First-principles data

Calculations on La vacancy in La(CN2)Cl (P21/m) with r2SCAN with HSE06 band edges yield a number of unpaired electrons in the +1 charge state of 0.00, a number of unpaired electrons in the -1 charge state of 0.00, a number of unpaired electrons in the -2 charge state of 1 and a number of unpaired electrons in the -3 charge state of 0.00.